Computed values

crystal	symmetry	functional	calculated conduction band minimum relative to the small hole polaron level, with any spin-orbit correction to E_g [eV]
K15Ga7Al8O28(NH2)F3	P1, No. 1	derived from HSE06, and from the study of self-trapping (r2SCAN, with the carrier's self-interaction removed), with any spin-orbit correction	2.19